DFT results

- Sc7BiP5 in Cmcm: r2SCAN formation energy -1.48 eV per atom